First-principles data

trigonal Sr3Mg2Ag2Bi4 [P-3m1], ε_biax = +1.2% in the (0001) plane / PBEsol / strain energy per atom 2.712 meV/atom / average in-plane normal stress (+ tensile, − compressive) 1.198 GPa
a-Si0.5Hf0.27Al0.23O0.754N0.754 / r²SCAN+rVV10 (remark: a learned potential made the glass) / mass density 5.01 g/cm³
monoclinic C10H13ClN2O4 [P21] / r²SCAN+rVV10 shifted to the HSE06 gap / lowest photon energy with direct absorption coefficient α_dir ≥ 1 μm⁻¹ 3.74 eV / calculated onset–gap separation (E_onset − E_gap) 0.14 eV / lowest photon energy with direct absorption coefficient α_dir ≥ 10 μm⁻¹ 3.84 eV / direct contribution to the absorption coefficient at 589 nm 0.00 per μm / maximum theoretical PV efficiency for a 0.5-micrometer-thick absorber (direct absorption only) 0.4 %
SrCuAgGeSSe3 [P1] / MACE-MPA-0 (machine-learned potential) / ΔHf -0.71 eV atom⁻¹